First-principles data

- ordered In$_{0.5}$Al$_{0.25}$Ga$_{0.25}$Se [P1, triclinic], -1.6% isotropic strain within the (010) plane: GGA-PBEsol longest distance from Al to its first shell of neighbours 2.429 Å, strain normal to the (010) plane 1.361 %
- ordered Ga$_{0.25}$Al$_{0.75}$As$_{0.75}$Sb$_{0.25}$ [Cm, monoclinic], -0.5% isotropic strain within the (100) plane: HSE longest distance from Al to its first shell of neighbours 2.643 Å, strain normal to the (100) plane 0.244 %
- ordered TiMo$_{0.5}$W$_{0.5}$Ag$_3$Al$_3$ [Fmmm, orthorhombic], -1.2% strain applied along the [010] axis: GGA-PBEsol longest distance from Al to its first shell of neighbours 2.905 Å, mean transverse strain 0.417 %